r2SCAN with HSE06 band edges gives Al_Ge in AGGS in I-4, No. 82 (remark: further charges may be stable) a no. of unpaired e⁻ (charge 0) of 1 and a no. of unpaired e⁻ (charge -1) of 0.00. r2SCAN with HSE06 band edges gives V_Be in BeCu2SiS4 in I-42m, No. 121 (remark: further charges may be stable) a no. of unpaired e⁻ (charge -1) of 1 and a no. of unpaired e⁻ (charge -2) of 0.00. r2SCAN with HSE06 band edges gives Hf_i in Hf3Y4O12 in P-1, No. 2 (remark: further charges may be stable) a no. of unpaired e⁻ (charge +4) of 0.00, a no. of unpaired e⁻ (charge +2) of 0.00 and a no. of unpaired e⁻ (charge +1) of 1. r2SCAN+rVV10 with HSE06 band edges predicts that B on Si's site in dehydroxylated pyrophyllite (Al2Si4O11) in P-1 (site 2i at 0.23 0.51 0.7) (remark: further charges may be stable) has a no. of unpaired e⁻ (charge 0) of 1 and a no. of unpaired e⁻ (charge -1) of 0.00. r2SCAN+rVV10 with HSE06 band edges predicts that V_Mg in Mg4TeSe3 in R3m, No. 160 (position 3a, x/a = 0, y/b = 0, z/c = 0) (remark: further charges may be stable) has a no. of unpaired e⁻ (charge -1) of 1 and a no. of unpaired e⁻ (charge -2) of 0.00. r2SCAN with HSE06 band edges gives Zn on Mo's site in Sr2ZnMoO6 in I4/m a no. of unpaired e⁻ (charge 0) of 0.00, a no. of unpaired e⁻ (charge -1) of 1, a no. of unpaired e⁻ (charge -2) of 2, a no. of unpaired e⁻ (charge -3) of 1 and a no. of unpaired e⁻ (charge -4) of 0.00. r2SCAN with HSE06 band edges predicts that V_Rb in ABW-type AlRbSiO4 (remark: further charges may be stable) has a no. of unpaired e⁻ (charge 0) of 1 and a no. of unpaired e⁻ (charge -1) of 0.00. r2SCAN with HSE06 band edges gives Mg on Ga's site in GaAl3N4 in Cm (remark: further charges may be stable) a no. of unpaired e⁻ (charge 0) of 1 and a no. of unpaired e⁻ (charge -1) of 0.00. r2SCAN with HSE06 band edges predicts that Mg_Ga in orthorhombic perovskite GaYO3 has a no. of unpaired e⁻ (charge +1) of 0.00, a no. of unpaired e⁻ (charge 0) of 1 and a no. of unpaired e⁻ (charge -1) of 0.00. r2SCAN with HSE06 band edges predicts that C_N in TiMg3BaN4 in Cm, No. 8 (position 2a, x/a = 0.62, y/b = 0, z/c = 0.37) has a no. of unpaired e⁻ (charge +1) of 2, a no. of unpaired e⁻ (charge 0) of 1 and a no. of unpaired e⁻ (charge -1) of 0.00. r2SCAN with HSE06 band edges predicts that W_V in palmierite-type barium orthovanadate (remark: further charges may be stable) has a no. of unpaired e⁻ (charge +1) of 0.00 and a no. of unpaired e⁻ (charge 0) of 1. r2SCAN with HSE06 band edges predicts that V_W in silver ditungstate in P-1, No. 2 (atomic position 2i: 0.23, 0.25, 0.72) has a no. of unpaired e⁻ (charge 0) of 0.00, a no. of unpaired e⁻ (charge -1) of 1, a no. of unpaired e⁻ (charge -2) of 2, a no. of unpaired e⁻ (charge -3) of 1 and a no. of unpaired e⁻ (charge -5) of 1. r2SCAN with HSE06 band edges gives Al_Mg in MgGeTeO6 in P-31c, No. 163 (remark: further charges may be stable) a no. of unpaired e⁻ (charge +1) of 0.00 and a no. of unpaired e⁻ (charge 0) of 1. r2SCAN+rVV10 with HSE06 band edges predicts that V_Sb in Ca6Sb2AsP in P2_1/c, No. 14 has a no. of unpaired e⁻ (charge +3) of 0.00, a no. of unpaired e⁻ (charge +2) of 1, a no. of unpaired e⁻ (charge +1) of 0.00 and a no. of unpaired e⁻ (charge 0) of 1. r2SCAN+rVV10 with HSE06 band edges gives N_Se in Rb2Se2 in P-62m, No. 189 (2e site (0, 0, 0.3)) (remark: further charges may be stable) a no. of unpaired e⁻ (charge +1) of 2 and a no. of unpaired e⁻ (charge 0) of 1. r2SCAN with HSE06 band edges predicts that v_O in ε-silver vanadium oxide (atomic position 4i: 0.18, 0, 0.02) (remark: further charges may be stable) has a no. of unpaired e⁻ (charge +2) of 0.00 and a no. of unpaired e⁻ (charge +1) of 1. r2SCAN with HSE06 band edges gives O_S in hexagonal gallium(III) sulfide in P6_1, No. 169 (position 6a, x/a = 0.01, y/b = 0.67, z/c = 0.71) a no. of unpaired e⁻ (charge +1) of 1 and a no. of unpaired e⁻ (charge 0) of 0.00. r2SCAN with HSE06 band edges predicts that Mg_Al in AlAg2BS4 in I-4, No. 82 has a no. of unpaired e⁻ (charge 0) of 1 and a no. of unpaired e⁻ (charge -1) of 0.00. r2SCAN with HSE06 band edges gives V_F in strontium magnesium fluoride in Cmc2_1, No. 36 (position 4a, x/a = 0, y/b = 0.47, z/c = 0.39) a no. of unpaired e⁻ (charge +1) of 0.00, a no. of unpaired e⁻ (charge 0) of 1 and a no. of unpaired e⁻ (charge -1) of 0.00. r2SCAN with HSE06 band edges predicts that F_O in CdAg2O4 in I4_1/a, No. 88 (remark: further charges may be stable) has a no. of unpaired e⁻ (charge +1) of 0.00 and a no. of unpaired e⁻ (charge 0) of 1. r2SCAN with HSE06 band edges gives Ge on Ga's site in Na2Ga2GeO6 in C2/m (remark: further charges may be stable) a no. of unpaired e⁻ (charge +1) of 0.00 and a no. of unpaired e⁻ (charge 0) of 1. r2SCAN+rVV10 with HSE06 band edges gives N on Se's site in CuP2Se in Pbca a no. of unpaired e⁻ (charge 0) of 1 and a no. of unpaired e⁻ (charge -1) of 0.00. r2SCAN with HSE06 band edges predicts that Li on Sr's site in Ruddlesden-Popper Sr2SnO4 in I4/mmm has a no. of unpaired e⁻ (charge +1) of 0.00, a no. of unpaired e⁻ (charge 0) of 1 and a no. of unpaired e⁻ (charge -1) of 0.00. r2SCAN+rVV10 with HSE06 band edges predicts that Cr_Mg in Cd3MgTe4 in Amm2, No. 38 has a no. of unpaired e⁻ (charge +1) of 3, a no. of unpaired e⁻ (charge 0) of 4 and a no. of unpaired e⁻ (charge -1) of 5. r2SCAN with HSE06 band edges predicts that Li_Nb in lithium triniobate in Cmcm, No. 63 (Wyckoff 4c, x = 0, y = 0.26, z = 0.25) has a no. of unpaired e⁻ (charge 0) of 2, a no. of unpaired e⁻ (charge -1) of 1, a no. of unpaired e⁻ (charge -2) of 0.00 and a no. of unpaired e⁻ (charge -4) of 0.00. r2SCAN with HSE06 band edges predicts that Mg_Lu in lutetium pyrogermanate in P-1, No. 2 (atomic position 2i: 0.23, 0.45, 0.24) (remark: further charges may be stable) has a no. of unpaired e⁻ (charge 0) of 1 and a no. of unpaired e⁻ (charge -1) of 0.00. r2SCAN with HSE06 band edges gives H_i in WSc2O6 in P4_2/mnm, No. 136 (remark: further charges may be stable) a no. of unpaired e⁻ (charge +1) of 0.00 and a no. of unpaired e⁻ (charge 0) of 1. r2SCAN with HSE06 band edges gives Mg on Ga's site in Ag2InGaS4 in I-4 a no. of unpaired e⁻ (charge 0) of 1 and a no. of unpaired e⁻ (charge -1) of 0.00. r2SCAN with HSE06 band edges gives F_O in TlVO9S2 in P2_12_12_1, No. 19 (position 4a, x/a = 0.21, y/b = 0.23, z/c = 0.62) (remark: further charges may be stable) a no. of unpaired e⁻ (charge +1) of 0.00 and a no. of unpaired e⁻ (charge 0) of 1. r2SCAN with HSE06 band edges gives Zr on Y's site in T-YTaO4 in I41/a a no. of unpaired e⁻ (charge +1) of 0.00, a no. of unpaired e⁻ (charge 0) of 1, a no. of unpaired e⁻ (charge -1) of 0.00 and a no. of unpaired e⁻ (charge -3) of 0.00. r2SCAN+rVV10 with HSE06 band edges predicts that F_Se in orthorhombic silicon diselenide has a no. of unpaired e⁻ (charge +1) of 0.00, a no. of unpaired e⁻ (charge 0) of 1 and a no. of unpaired e⁻ (charge -1) of 0.00. r2SCAN+rVV10 with HSE06 band edges gives Cd_i in ZnCdSe2 in P-4m2, No. 115 (remark: further charges may be stable) a no. of unpaired e⁻ (charge +2) of 0.00, a no. of unpaired e⁻ (charge +1) of 1 and a no. of unpaired e⁻ (charge 0) of 0.00.